First-principles data

When NiSO4·H2O in C2/c is calculated with r²SCAN+U, the distance to the convex hull is 0.0 meV per atom and the crystallographic density D_x is 3.34 g/cm^3. As measured, it has a density of 3.357 g/cm³ (monoclinic, 293 K, X-ray density, powder X-ray diffraction).
We ran r²SCAN+rVV10 on K2TlNbBr8 in P-1, No. 2 and found that its distance to the convex hull is 50 meV per atom, its cohesive energy is 3.19 eV/atom, its crystallographic density D_x is 4.25 g/cm^3 and its heat of formation with spin-orbit effects included is -1.269 eV/atom.
We ran DFT (r2SCAN) on In5GaS6 in P21/m and found that its distance to the convex hull is 79 meV per atom, its cohesive energy is 3.35 eV/atom and its crystallographic density D_x is 4.61 g/cm^3.
We ran DFT (r2SCAN) on Li5YS4 in Immm, No. 71 and found that its distance to the convex hull is 44 meV per atom, its cohesive energy is 4.09 eV/atom and its crystallographic density D_x is 2.26 g/cm^3.
When TlCdSnCl5 in C2/c, No. 15 is calculated with r²SCAN+rVV10, the distance to the convex hull is 99 meV per atom, the cohesive energy is 2.93 eV/atom, the crystallographic density D_x is 4.13 g/cm^3 and the heat of formation with spin-orbit effects included is -1.192 eV/atom.
When Ca8N4Se in F-43m, No. 216 is calculated with DFT (r2SCAN), the distance to the convex hull is 82 meV per atom, the cohesive energy is 4.02 eV/atom and the crystallographic density D_x is 2.53 g/cm^3.
When Er2SiO4S in Cmce, No. 64 is calculated with DFT (r2SCAN) (remark: 4f levels left out), the distance to the convex hull is 3 meV per atom and the crystallographic density D_x is 6.87 g/cm^3. Experimentally, Er2SiO4S (orthorhombic) has a density of 6.742 g/cm³ (single crystal, from X-ray lattice parameters).
When ZnCoO3 in P-1, No. 2 is calculated with r²SCAN+U, the distance to the convex hull is 142 meV per atom and the crystallographic density D_x is 6.05 g/cm^3.
When LaCuMg2Se4 in Cmcm is calculated with DFT (r2SCAN), the distance to the convex hull is 48 meV per atom, the cohesive energy is 4.13 eV/atom and the crystallographic density D_x is 5.32 g/cm^3.
When Ba3Fe2Ge4O14 in C2, No. 5 is calculated with r²SCAN+U, the distance to the convex hull is 4 meV per atom and the crystallographic density D_x is 5.17 g/cm^3.
We ran r²SCAN+U on MnCr2Ti3(PO4)6 in P1, No. 1 and found that its distance to the convex hull is 54 meV per atom and its crystallographic density D_x is 3.24 g/cm^3.
We ran DFT (r2SCAN) on Ba2PbCeO6 in P21/c, No. 14 and found that its distance to the convex hull is 0.0 meV per atom, its cohesive energy is 5.49 eV/atom, its crystallographic density D_x is 7.25 g/cm^3 and its heat of formation with spin-orbit effects included is -2.674 eV/atom.